We ran r2SCAN with HSE06 band edges on the point defect Pr_{Sr} in monoclinic Zr3Sr2O8 [C2/m] (remark: further charges may be stable; 4f levels left out) and found that its (+/0) charge transition level above the VBM is 4.87 eV and its (+/0) charge transition level below the CBM is 0.64 eV.